Calculated properties

compound & symmetry & system & theory & result \\
\hline
trigonal Sr$_3$Al$_3$Ge$_2$SbO$_{14}$ & P321 & fluorine dopant on an oxygen site ($\mathrm{F_{O}}$), Wyckoff position 2d (1/3, 2/3, 0.82) & r²SCAN with HSE06 band edges & charge-state transition level (-/+) referenced to the VBM 3.94 eV; charge-state transition level (-/+) under the CBM 1.53 eV \\
orthorhombic EuPdCd & Pnma & - & r2SCAN meta-GGA & magnetization M 2.4 μB/atom \\
Na2Sc2NpSe6 & C2/m & - & r²SCAN+rVV10 & energy above hull (E$_{hull}$) 31 meV atom⁻¹; E$_{coh}$ 4.65 eV per atom; theoretical density 5.02 g/cm³ \\
monoclinic YScSe$_3$ & C2/m & zirconium dopant on an yttrium site ($\mathrm{Zr_{Y}}$) & r²SCAN+rVV10 with HSE06 band edges & charge-state transition level (0/+) referenced to the VBM 1.29 eV; charge-state transition level (0/+) under the CBM 0.15 eV \\